First-principles data

PET-MAD-S 1.6 (machine-learned potential) predicts that wurtzite AlSb (P63mc) has a unit cell volume (Z = 2) of 118.2 Å³.
r2SCAN gives orthorhombic BeNaH3 (#62) a unit cell volume (20 atoms) of 203.8 Å³.
PBEsol gives rhombohedral Hg2Ta3C2 (#166) a unit cell volume (hexagonal axes) of 309.8 Å³ and a number of atoms in the cell of 21.
r2SCAN+rVV10 predicts that orthorhombic PbRbSbF6 (#44) has a unit cell volume of 307.4 Å³ and a number of atoms in the cell of 18.
r2SCAN+rVV10 gives monoclinic FrSbS2 (#14) a unit cell volume of 592.8 Å³ and a number of atoms in the cell of 16.
r2SCAN predicts that monoclinic SnCdNa2S4 (#7) has a unit cell volume (16 atoms) of 433.8 Å³.
PBE gives hexagonal Fe3GeC2 (#194) a unit cell volume of 119.5 Å³ and a number of formula units Z of 2.
PBEsol gives monoclinic ordered In0.5Ga0.25Al0.25N (#6) a unit cell volume of 105.2 Å³ and a number of atoms in the cell of 8.
r2SCAN gives rhombohedral SrGa3B4O12 (#155) a unit cell volume (hexagonal axes, 60 atoms) of 598.8 Å³.
r2SCAN+rVV10 predicts that trigonal GeSiTe3 (#162) has a unit cell volume (10 atoms) of 290.0 Å³ and a volume per atom of 29.00 Å³.
r2SCAN gives trigonal SnGa2Rh2 (#164) a unit cell volume of 84.55 Å³ and a number of formula units Z of 1.
r2SCAN predicts that cubic BePt (#198) has a unit cell volume of 94.56 Å³ and a number of atoms in the cell of 8.
r2SCAN gives tetragonal Cu2BiNaO4 (#129) a unit cell volume (16 atoms) of 221.9 Å³ and a volume per atom of 13.87 Å³.
r2SCAN predicts that monoclinic Re3K2S6 (#15) has a unit cell volume of 1931 Å³ and a number of atoms in the cell of 88.
PBEsol gives ZrGe (Pnma) a unit cell volume of 146.5 Å³ and a number of formula units Z of 4.
non-SCC DFTB (tight binding) gives orthorhombic tridymite (SiO2) (#20) a unit cell volume of 333.7 Å³ and a number of atoms in the cell of 24.
r2SCAN+U gives monoclinic BaV2O14H2Se4 (#14) a unit cell volume of 607.2 Å³ and a number of formula units Z of 2.
PET-OMAD-S (machine-learned potential) predicts that antiperovskite Sr3NBi has a unit cell volume of 138.2 Å³, a number of formula units Z of 1 and a volume per atom of 27.63 Å³.
r2SCAN+rVV10 predicts that LaBiS3 (P21/m) has a unit cell volume of 259.7 Å³ and a number of atoms in the cell of 10.
SCAN gives cubic ZrHfPb2O6 (#225) a unit cell volume of 560.6 Å³ and a number of formula units Z of 4.
rev-vdW-DF2 predicts that cubic InCd3 (#221) has a unit cell volume of 91.33 Å³ and a number of atoms in the cell of 4.
BEEF-vdW gives cubic PbSe2 (#205) a unit cell volume (Z = 4) of 396.7 Å³ and a volume per atom of 33.06 Å³.
PBEsol gives monoclinic Cd2SiF8 (#12) a unit cell volume of 278.8 Å³ and a number of atoms in the cell of 22.
PBEsol gives tetragonal CuNiFeCr (#99) a unit cell volume of 44.04 Å³ and a number of formula units Z of 1.